First-principles data

Crystal, Space group, Theory, Result
TlAlIrO6, "P-31c, No. 163", r2SCAN, "sizes of spin moments (with spin-orbit coupling, Ir) 0.92 μB; sizes of spin moments (with spin-orbit coupling, O) 0.14 μB"
MnFe2Sb2(PO4)6, "R-3, No. 148", r2SCAN+U, "sizes of spin moments (with spin-orbit coupling, Mn) 4.43 μB; sizes of spin moments (with spin-orbit coupling, Fe) 4.04 μB; net spin moment (with spin-orbit coupling) 5.00 μB per formula unit"